crystal  symmetry  method  total magnetic moment per formula unit [μB]
orthorhombic TiMoCo6  Pmm2, No. 25  r²SCAN  0.00